Formula & Symmetry & Functional & Remark & Result \\
\hline
amorphous Co89P6B5 & - & DFT (r2SCAN) & a learned potential made the glass & density 8.529 g cm⁻³; mean coordination number ⟨r⟩ 12.2; mean bond length 2.467 Å; energy of formation from the elements 0.049 eV atom⁻¹ \\
TiSnPtSe6 & Cm, #8 & r2SCAN+D3(BJ) & doubtful & electron band mass 1.28 m₀ \\